- sodium vanadium selenide NaV₂Se₄ (Pnnm), double counting: fixed, kelvin: 600: PBEsol+DMFT at 600 K with a fixed double counting, paramagnetic mass renormalisation factor within DMFT 1.9, Sommerfeld constant per formula unit calculated within DMFT 22.7 mJ/(mol K²), largest PM-state long-lived site magnetic moment along one axis calculated with DMFT 0.7 μB, largest equal-time local moment ⟨m_z²⟩^(1/2) from dynamical mean-field theory (DMFT) 1.98 μB